r2SCAN gives rhombohedral LiNbTeO6 (R3) an electrons per atom (filled shells, O 2p) of 5.0 and a band centre from the valence band top (filled shells, O 2p) of -2.15 eV. r2SCAN gives Ni2Rh3Ir2 (P-1) an electrons per atom (filled shells, Ni 3d) of 8.7, a band centre from the Fermi level (filled shells, Ni 3d) of -2.04 eV, an electrons per atom (filled shells, Rh 4d) of 8.2, a band centre from the Fermi level (filled shells, Rh 4d) of -3.25 eV, an electrons per atom (filled shells, Ir 5d) of 7.8 and a band centre from the Fermi level (filled shells, Ir 5d) of -3.84 eV. r2SCAN gives rhombohedral MnPd2Sn4 (R-3m) an electrons per atom (filled shells, Mn 3d) of 5.5, a band centre from the Fermi level (filled shells, Mn 3d) of -3.32 eV, an electrons per atom (filled shells, Pd 4d) of 9.3, a band centre from the Fermi level (filled shells, Pd 4d) of -3.82 eV, an electrons per atom (filled shells, Sn 5s) of 1.5 and a band centre from the Fermi level (filled shells, Sn 5s) of -7.34 eV. r2SCAN gives monoclinic Li2PbHgF8 (C2/m) an electrons per atom (filled shells, F 2p) of 5.6 and a band centre from the valence band top (filled shells, F 2p) of -2.53 eV. r2SCAN gives Mg2Ag5In2 (Amm2) an electrons per atom (filled shells, Ag 4d) of 9.8, a band centre from the Fermi level (filled shells, Ag 4d) of -5.54 eV, an electrons per atom (filled shells, In 5s) of 1.4, a band centre from the Fermi level (filled shells, In 5s) of -6.32 eV, an electrons per atom (filled shells, In 5p) of 3.2 and a band centre from the Fermi level (filled shells, In 5p) of -3.12 eV. r2SCAN+U predicts that monoclinic Cu2Pt3O8 (C2/m) has an electrons per atom (filled shells, Cu 3d) of 9.2, a band centre from the valence band top (filled shells, Cu 3d) of -4.51 eV, an electrons per atom (filled shells, Pt 5d) of 7.6, a band centre from the valence band top (filled shells, Pt 5d) of -4.32 eV, an electrons per atom (filled shells, O 2p) of 4.9 and a band centre from the valence band top (filled shells, O 2p) of -4.64 eV. r2SCAN+rVV10 gives monoclinic C7H5FN2S (P21/c) an electrons per atom (filled shells, C 2p) of 2.6, a band centre from the valence band top (filled shells, C 2p) of -5.53 eV, an electrons per atom (filled shells, H 1s) of 0.6, a band centre from the valence band top (filled shells, H 1s) of -7.13 eV, an electrons per atom (filled shells, N 2p) of 3.9 and a band centre from the valence band top (filled shells, N 2p) of -5.30 eV. r2SCAN+rVV10 predicts that orthorhombic Fr2Pd3US6 (Fmmm) has an electrons per atom (filled shells, Pd 4d) of 8.9, a band centre from the valence band top (filled shells, Pd 4d) of -3.24 eV, an electrons per atom (filled shells, U 6d) of 2.5, an electrons per atom (filled shells, U 5f) of 2.8, a band centre from the valence band top (filled shells, U 5f) of -0.88 eV and an electrons per atom (filled shells, S 3p) of 4.6. r2SCAN predicts that trigonal Mn4Zn2CN (P-3m1) has an electrons per atom (filled shells, N 2p) of 4.4 and a band centre from the Fermi level (filled shells, N 2p) of -5.74 eV. r2SCAN predicts that hexagonal ScNi2Sn (P63/mmc) has an electrons per atom (filled shells, Sc 3d) of 1.9, a band centre from the Fermi level (filled shells, Sc 3d) of -2.01 eV, an electrons per atom (filled shells, Ni 3d) of 8.9, a band centre from the Fermi level (filled shells, Ni 3d) of -1.78 eV, an electrons per atom (filled shells, Sn 5s) of 1.4 and a band centre from the Fermi level (filled shells, Sn 5s) of -8.22 eV. r2SCAN gives orthorhombic Gd3BiO7 (Cmcm) an electrons per atom (filled shells, Bi 6p) of 1.1, a band centre from the valence band top (filled shells, Bi 6p) of -4.47 eV, an electrons per atom (filled shells, O 2p) of 4.9 and a band centre from the valence band top (filled shells, O 2p) of -2.14 eV. r2SCAN gives monoclinic LiBiP2O7 (P21) an electrons per atom (filled shells, O 2p) of 5.0 and a band centre from the valence band top (filled shells, O 2p) of -2.97 eV. r2SCAN predicts that TiPd8Sn2 (C2/m) has an electrons per atom (filled shells, Ti 3d) of 2.6, a band centre from the Fermi level (filled shells, Ti 3d) of -2.31 eV, an electrons per atom (filled shells, Pd 4d) of 9.3, a band centre from the Fermi level (filled shells, Pd 4d) of -2.94 eV, an electrons per atom (filled shells, Sn 5s) of 1.4 and a band centre from the Fermi level (filled shells, Sn 5s) of -7.98 eV. r2SCAN+rVV10 predicts that Rb3AcBi2Se6 (C2/m) has an electrons per atom (filled shells, Rb 4p) of 6.0, a band centre from the valence band top (filled shells, Rb 4p) of -10.32 eV, an electrons per atom (filled shells, Bi 6s) of 2.0, a band centre from the valence band top (filled shells, Bi 6s) of -9.53 eV, an electrons per atom (filled shells, Bi 6p) of 2.2 and an electrons per atom (filled shells, Ac 6d) of 1.8. r2SCAN gives monoclinic Ni3Cu4Zn (C2/m) an electrons per atom (filled shells, Ni 3d) of 9.0, a band centre from the Fermi level (filled shells, Ni 3d) of -1.69 eV, an electrons per atom (filled shells, Cu 3d) of 9.8, a band centre from the Fermi level (filled shells, Cu 3d) of -3.07 eV, an electrons per atom (filled shells, Zn 3d) of 10 and a band centre from the Fermi level (filled shells, Zn 3d) of -7.67 eV. r2SCAN+rVV10 gives rhombohedral Pd3IrSe8 (R-3m) an electrons per atom (filled shells, Pd 4d) of 8.7, a band centre from the Fermi level (filled shells, Pd 4d) of -3.94 eV, an electrons per atom (filled shells, Ir 5d) of 7.6, a band centre from the Fermi level (filled shells, Ir 5d) of -2.82 eV, an electrons per atom (filled shells, Se 4p) of 4.3 and a band centre from the Fermi level (filled shells, Se 4p) of -3.21 eV. r2SCAN predicts that orthorhombic CuZnIn2 (Amm2) has an electrons per atom (filled shells, In 5p) of 2.3 and a band centre from the Fermi level (filled shells, In 5p) of -3.58 eV. r2SCAN gives orthorhombic TiPt4Al3 (Pmma) an electrons per atom (filled shells, Ti 3d) of 2.8, a band centre from the Fermi level (filled shells, Ti 3d) of -2.93 eV, an electrons per atom (filled shells, Pt 5d) of 9.0, a band centre from the Fermi level (filled shells, Pt 5d) of -4.53 eV, an electrons per atom (filled shells, Al 3p) of 2.3 and a band centre from the Fermi level (filled shells, Al 3p) of -4.99 eV. r2SCAN+rVV10 predicts that monoclinic Sr2HgBiP (P21/m) has an electrons per atom (filled shells, P 3p) of 4.8 and a band centre from the Fermi level (filled shells, P 3p) of -2.20 eV. r2SCAN gives monoclinic Na2RhO3 (C2/m) an electrons per atom (filled shells, Rh 4d) of 7.0, a band centre from the Fermi level (filled shells, Rh 4d) of -3.32 eV, an electrons per atom (filled shells, O 2p) of 5.0 and a band centre from the Fermi level (filled shells, O 2p) of -3.62 eV. r2SCAN+rVV10 gives tetragonal NaAg2TaS4 (I-42m) an electrons per atom (filled shells, Ag 4d) of 9.8, a band centre from the valence band top (filled shells, Ag 4d) of -3.12 eV, an electrons per atom (filled shells, Ta 5d) of 3.6, an electrons per atom (filled shells, S 3p) of 4.8 and a band centre from the valence band top (filled shells, S 3p) of -2.78 eV. r2SCAN predicts that monoclinic CeAgVO5 (C2/c) has an electrons per atom (filled shells, Ag 4d) of 9.8, a band centre from the valence band top (filled shells, Ag 4d) of -1.44 eV, an electrons per atom (filled shells, Ce 5d) of 1.3, a band centre from the valence band top (filled shells, Ce 5d) of -3.36 eV, an electrons per atom (filled shells, Ce 4f) of 0.9 and a band centre from the valence band top (filled shells, Ce 4f) of -1.70 eV. r2SCAN+U predicts that tetragonal CaMg30FeO32 (P4/mmm) has an electrons per atom (filled shells, Fe 3d) of 6.2, a band centre from the valence band top (filled shells, Fe 3d) of -3.24 eV, an electrons per atom (filled shells, O 2p) of 5.5 and a band centre from the valence band top (filled shells, O 2p) of -3.87 eV. r2SCAN gives Pd8Al2Bi (Cm) an electrons per atom (filled shells, Bi 6p) of 3.0 and a band centre from the Fermi level (filled shells, Bi 6p) of -4.32 eV.